Simulation summary

Formula, Space group, Theory, Computed band gap [eV]
Sr2CaLaTe4, P2/m, hybrid DFT (HSE06), 0.00
SeO (selenium monoxide), No. 40, r²SCAN+D4, 0.71
Bi8Ga15IrP8, No. 5, hybrid DFT (HSE06), 0.00
Al3ScN4, No. 8, DFT (r2SCAN), 4.26